tetragonal BaAu4Cd2 [I4/mmm, no. 139] | DFT-r2SCAN | unit-cell volume (14 atoms) 308.4 Å³
orthorhombic Sr3GeS4 [Pmn2_1, no. 31] | r2SCAN+rVV10 | volume of the unit cell (Z = 2) 421.4 Å³
tetragonal CaNiGeH [P4/nmm, no. 129] | MACE-MPA-0 (machine-learned potential) | unit cell volume (8 atoms) 121.3 Å³
K2Li2SnTe4 [C222] | r2SCAN+D3(BJ)-ATM | volume of the conventional unit cell (18 atoms) 608.6 Å³
MgHf3N4 [Pm-3m] | DFT-r2SCAN | volume of the conventional unit cell 90.08 Å³ | number of atoms in the cell 8
tetragonal YNi2Be2 [I4/mmm, no. 139] | r2SCAN+rVV10 | unit cell volume (Z = 2) 131.8 Å³ | volume per atom 13.18 Å³
clinopyroxene LiCrGe2O6 [P2_1/c, no. 14] | r2SCAN+U | conventional cell volume (Z = 4) 434.0 Å³
orthorhombic ZrSnSi6C4Ge4 [Amm2, no. 38] | PET-OMAD-S (machine-learned potential) | unit cell volume (Z = 2) 516.2 Å³